r²SCAN gives Sr3Mn2N4 [Pnna] a total magnetic moment of 0.00 μB per formula unit. r²SCAN predicts that CaGeSi3 [P6_3mc] has a total magnetic moment per formula unit of 0.00 μ_B. r²SCAN gives TlI [P63/mmc] a magnetic moment per formula unit of 0.00 μB. r²SCAN gives Cs2Sb4O7 [C2] a total magnetic moment per formula unit of 0.00 μ_B. r²SCAN predicts that Mn2CoSi3 [P3] has a net magnetic moment of 4.02 μB per formula unit. optPBE-vdW gives Na2ScTiO4 [P2/m] (remark: another spin order may be lower) a net magnetic moment of 1.00 μB per formula unit. HSEsol predicts that U2Pt2Sn [P4/mbm] (remark: other calculations of this phase find no net moment) has a magnetic moment of 4.35 μB per formula unit. r2SCAN+rVV10 gives Ba5Bi2Te2 [P2_1/c] a total magnetic moment per formula unit of 0.00 μB. PBEsol+U predicts that EuRhSi [P4/nmm] (remark: other calculations of this phase find no net moment) has a magnetic moment of 7.35 μB per formula unit. r²SCAN gives Zr2V3Bi [P6_3/mmc] (remark: the magnetic order is undecided) a magnetic moment of 0.39 μB/formula unit. r²SCAN predicts that Ti2W4Tc [I4/mmm] has a magnetic moment per formula unit of 0.00 μB. r²SCAN gives ScMn2 Laves phase a total spin moment of 0.1 μB per formula unit. r²SCAN predicts that Ba5CuC2O2 [Cmcm] (remark: the magnetic order is undecided) has a magnetic moment of 1.01 μB per formula unit. r2SCAN+U gives Fe6Ti4O15 [P-1] (remark: the magnetic order is undecided) a total magnetic moment of 16.0 μB/formula unit. r²SCAN predicts that WOsBe [Ima2] has a magnetic moment of 0.00 μB/formula unit. r²SCAN predicts that NbWMn6 [P4/nmm] has a net magnetic moment of 0.00 μB per formula unit. r2SCAN+U gives CsCoO2 [Fmmm] a magnetic moment of 0.00 μB per formula unit. r2SCAN+rVV10 predicts that MnFe2PdCo2 [P4mm] (remark: doubtful: it relaxed to a cell whose proportions differ from the given one's by over 8%; another spin order may be lower) has a total magnetic moment of 14.05 μB/formula unit. SCAN predicts that alpha-Sr2VO4 [I4/mmm] (remark: the magnetic order is undecided) has a net magnetic moment of 1.00 μB per formula unit. HSE06 gives BaFe2TiO6 [R3] a net moment of 0.00 μB/formula unit. r2SCAN+rVV10 predicts that Na7TaAs4 [P-43m] has a total magnetic moment of 0.00 μB/formula unit. r²SCAN gives NpFeSi2 [Cmcm] a net moment per formula unit of 0.00 μB. PBE predicts that CaCo2B2 [Fddd] has a net magnetic moment of 0.00 μB/formula unit. LDA predicts that LiInI4 [I-4] has a magnetic moment per formula unit of 0.00 μB.